Simulation summary

* RuVCN (space group P3m1): GGA-PBEsol unit cell volume 73.01 Å³, number of formula units Z 2, volume per atom 9.126 Å³
* Ag₇Au (space group C2/m): GGA-PBEsol unit cell volume (16 atoms) 266.9 Å³, volume per atom 16.68 Å³
* Ca2Cu2Sn (space group Cmmm): r²SCAN unit cell volume 222.7 Å³, number of atoms in the cell 10, volume per atom 22.27 Å³
* ZrPt₂Ga (space group P6₃/mmc): PET-MAD-S 1.6 (machine-learned potential) unit cell volume (Z = 2) 138.2 Å³
* Ca3MnO4 (space group P4/mmm): r2SCAN+rVV10 (remark: not the ground state) unit cell volume 103.5 Å³, number of atoms in the cell 8
* LiCo₂Ge (space group Fm-3m): SCAN unit cell volume 167.7 Å³, number of atoms in the cell 16, volume per atom 10.48 Å³
* GaNbSbO₅ (space group P-1): r2SCAN+rVV10 unit cell volume 1004 Å³, number of atoms in the cell 80, volume per atom 12.55 Å³
* Y6BiSe3S2 (space group C2/m): r²SCAN unit cell volume 583.0 Å³, number of atoms in the cell 24